First-principles data

KLaSiS$_4$ (P2$_1$/m, no. 11) | DFT-r2SCAN | mass density 3.04 g/cm³ | decomposition energy (negative if stable) -47 meV/atom | cohesive energy (E$_{coh}$) 4.74 eV/atom; vs experiment: KLaSiS4 (monoclinic): density 3.127 g/cm³ (single crystal, from X-ray cell)
Ca2CdWO6 (P21/c) | DFT-r2SCAN | r2SCAN high-frequency relative permittivity 4.47
AgBiCr$_4$O$_{14}$ (I4, no. 79) | DFT-PBE | mass density 4.03 g/cm³ | cohesive energy (E$_{coh}$) 4.83 eV/atom
NaLi2F3 (Immm) | DFT-PBEsol | mean electronic dielectric constant ε$_∞$ 2.003 | n$_∞$ (orientational average) 1.415
barium perchlorate (Ba(ClO$_4$)$_2$) (C2/m, no. 12) | DFT-r2SCAN | mass density 3.65 g/cm³ | decomposition energy (negative if stable) 86 meV/atom | cohesive energy (E$_{coh}$) 3.23 eV/atom; vs experiment: Ba(ClO4)2 (hexagonal): density 3.681 g/cm³ (298 K)
LaOsO$_4$ (Cmc2$_1$, no. 36) | DFT-r2SCAN | calculated smallest direct gap 1.08 eV
MgBeF$_4$ (I4$_1$/amd, no. 141) | DFT-HSE06 | calculated smallest direct gap 10.35 eV
Rh$_2$Ge$_3$Se$_3$ (R$\bar{3}$, no. 148) | r2SCAN+rVV10 | calculated band gap 0.00 eV
SrZn$_2$ (P6/mmm, no. 191) | DFT-r2SCAN | mass density 4.84 g/cm³ | decomposition energy (negative if stable) -10 meV/atom | cohesive energy (E$_{coh}$) 1.83 eV/atom | electronic density of states at the Fermi level N(E$_F$) 0.70 per eV per atom
Li2TiO3 (Imm2) | G₀W₀@r2SCAN | smallest vertical quasi-particle gap at the G₀W₀ level with an r²SCAN reference 4.93 eV | smallest vertical gap minus band gap by single-shot GW on r2SCAN orbitals 0.13 eV
Li$_3$IrF$_6$ (R3, no. 146), hydrogen at an interstitial site (H$_\text{i}$) | r2SCAN, against HSE06's band edges | donor level of interstitial hydrogen below the conduction-band minimum 2.82 eV | acceptor ionisation energy (E$_A$ − E$_V$) 2.05 eV | depth of the defect's deepest level from the nearer band edge 2.05 eV
SrCa2Pd (Cmcm), wavelength: 532, thickness: 10 | PBEsol, from the optical spectrum | free-carrier plasma frequency ω$_p$ 2.39 eV